{"formula": "LiNiGeO4", "sg": "Cmcm, No. 63", "xc": "PBE+U", "unit cell volume (Z = 4) [Å³]": 293.4}